{"formula": "Cr2CoB2", "sg": "P4/mbm", "xc": "r2SCAN", "volume per atom [Å³ per atom]": 8.9}